When CaGeP2O8 (space group C2/c) is calculated with DFT-r2SCAN, the direction-averaged coefficient of linear thermal expansion (CLTE) at 300 K is 10.0 ppm/K, the mean α_L (300–1000 K) is 11.5 ppm/K, the fully quasi-harmonic thermal expansion coefficient at 300 K is 10.5 ppm/K, the Gruneisen constant at 300 K is 1.03, the isochoric temperature derivative of pressure at 300 K is 2.4 MPa/K and the ΔV_ZP/V_static is 0.87 % of volume.
We ran DFT-r2SCAN on GeSi7 (space group P-43m) and found that its direction-averaged coefficient of linear thermal expansion (CLTE) at 300 K is 3.4 ppm/K, its mean α_L (300–1000 K) is 4.4 ppm/K, its fully quasi-harmonic thermal expansion coefficient at 300 K is 3.4 ppm/K, its Gruneisen constant at 300 K is 0.57, its isochoric temperature derivative of pressure at 300 K is 0.93 MPa/K and its ΔV_ZP/V_static is 0.47 % of volume.
When B20 manganese monosilicide (space group P2_13) is calculated with DFT-r2SCAN, the direction-averaged coefficient of linear thermal expansion (CLTE) at 300 K is 9.4 ppm/K, the mean α_L (300–1000 K) is 10.4 ppm/K, the fully quasi-harmonic thermal expansion coefficient at 300 K is 9.8 ppm/K, the electronic component α_e of the coefficient of thermal expansion is -0.1 ppm/K, the Gruneisen constant at 300 K is 1.61 and the isochoric temperature derivative of pressure at 300 K is 4.9 MPa/K.
When Ge(SeO3)2 (space group Pa-3) is calculated with DFT-r2SCAN, the direction-averaged coefficient of linear thermal expansion (CLTE) at 300 K is 8.2 ppm/K, the mean α_L (300–1000 K) is 10.1 ppm/K, the fully quasi-harmonic thermal expansion coefficient at 300 K is 8.4 ppm/K, the Gruneisen constant at 300 K is 0.67, the isochoric temperature derivative of pressure at 300 K is 1.5 MPa/K and the ΔV_ZP/V_static is 0.90 % of volume.
When GaMnNi2 (space group I4/mmm) is calculated with DFT-r2SCAN, the direction-averaged coefficient of linear thermal expansion (CLTE) at 300 K is 12.3 ppm/K, the Gruneisen constant at 300 K is 1.84, the isochoric temperature derivative of pressure at 300 K is 5.9 MPa/K, the ΔV_ZP/V_static is 0.55 % of volume and the 300 K volume is 12.14 Å³ per atom.
We ran DFT-r2SCAN on PdNi3Si4 (space group P2_1/m) and found that its direction-averaged coefficient of linear thermal expansion (CLTE) at 300 K is 9.8 ppm/K, its fully quasi-harmonic thermal expansion coefficient at 300 K is 10.3 ppm/K, its electronic component α_e of the coefficient of thermal expansion is 0.1 ppm/K, its Gruneisen constant at 300 K is 1.73, its isochoric temperature derivative of pressure at 300 K is 5.0 MPa/K and its ΔV_ZP/V_static is 0.59 % of volume.
When Ga7InAs8 (space group F-43m) is calculated with DFT-r2SCAN, the direction-averaged coefficient of linear thermal expansion (CLTE) at 300 K is 6.6 ppm/K, the mean α_L (300–1000 K) is 7.1 ppm/K, the fully quasi-harmonic thermal expansion coefficient at 300 K is 6.7 ppm/K, the Gruneisen constant at 300 K is 0.82, the isochoric temperature derivative of pressure at 300 K is 1.4 MPa/K and the ΔV_ZP/V_static is 0.37 % of volume.
We ran DFT-r2SCAN on Zn3Zr3N (space group Fd-3m) and found that its direction-averaged coefficient of linear thermal expansion (CLTE) at 300 K is 10.4 ppm/K, its mean α_L (300–1000 K) is 11.4 ppm/K, its fully quasi-harmonic thermal expansion coefficient at 300 K is 11.0 ppm/K, its electronic component α_e of the coefficient of thermal expansion is 0.3 ppm/K, its Gruneisen constant at 300 K is 1.74 and its isochoric temperature derivative of pressure at 300 K is 4.2 MPa/K.
When alpha-zirconium monosilicide (space group Pnma) is calculated with DFT-r2SCAN, the direction-averaged coefficient of linear thermal expansion (CLTE) at 300 K is 7.5 ppm/K, the mean α_L (300–1000 K) is 8.2 ppm/K, the fully quasi-harmonic thermal expansion coefficient at 300 K is 7.7 ppm/K, the Gruneisen constant at 300 K is 1.58, the isochoric temperature derivative of pressure at 300 K is 3.3 MPa/K and the ΔV_ZP/V_static is 0.46 % of volume. In the lab, ZrSi (phase not stated) shows a linear thermal expansion coefficient of 8.3 10⁻⁶/K.
When BeHgSe2 (space group I-42d) is calculated with DFT-r2SCAN, the direction-averaged coefficient of linear thermal expansion (CLTE) at 300 K is 8.8 ppm/K, the mean α_L (300–1000 K) is 9.9 ppm/K, the fully quasi-harmonic thermal expansion coefficient at 300 K is 9.1 ppm/K, the Gruneisen constant at 300 K is 0.98, the isochoric temperature derivative of pressure at 300 K is 1.6 MPa/K and the ΔV_ZP/V_static is 0.63 % of volume.
We ran DFT-r2SCAN on bismuth tantalate (space group Pnna) and found that its direction-averaged coefficient of linear thermal expansion (CLTE) at 300 K is 3.4 ppm/K, its mean α_L (300–1000 K) is 4.2 ppm/K, its fully quasi-harmonic thermal expansion coefficient at 300 K is 3.4 ppm/K, its Gruneisen constant at 300 K is 0.44, its isochoric temperature derivative of pressure at 300 K is 1.0 MPa/K and its ΔV_ZP/V_static is 0.39 % of volume.
When β-Sn (space group I41/amd) is calculated with DFT-r2SCAN, the direction-averaged coefficient of linear thermal expansion (CLTE) at 300 K is 21.0 ppm/K, the fully quasi-harmonic thermal expansion coefficient at 300 K is 27.0 ppm/K, the electronic component α_e of the coefficient of thermal expansion is 0.1 ppm/K, the Gruneisen constant at 300 K is 2.27, the isochoric temperature derivative of pressure at 300 K is 3.4 MPa/K and the ΔV_ZP/V_static is 0.40 % of volume. As measured, it has a linear thermal expansion coefficient of 23 10⁻⁶/K (solder) and a Grüneisen parameter of 2.03.